## Ga₄GeS₇ [Pc]
r2SCAN meta-GGA results
largest shear thickness coupling k2: 0.9 %
largest clamped film e31f: 0.20 C/m²
largest harvesting figure: 0.28 GPa

## Ca₆MgNiPt [Immm]
r2SCAN meta-GGA results
width of the hyperbolic range of photon energy: 0.00 eV
chroma C*: 7
lightness L*: 84
redness a*: -1
yellowness b*: 7
least plasma energy over polarisations: 2.48 eV

## SrTiV2O8 [C2/m]
r2SCAN meta-GGA results
quadrupole coupling size (Ti): 13.0 MHz
highest NQR line (Ti): 2.76 MHz
field gradient Vzz (V): 1.25 ×10²¹ V/m²
field gradient's asymmetry (V): 0.24
quadrupole coupling size (V): 1.57 MHz
highest NQR line (V): 0.335 MHz

## AgGaSeS [Cc], at 300 K
r2SCAN meta-GGA results
lattice thermal conductivity within one 100 nm grain (a): 0.62 W/(m K)
lattice thermal conductivity within one 100 nm grain (b): 0.57 W/(m K)
lattice thermal conductivity within one 100 nm grain (c): 0.66 W/(m K)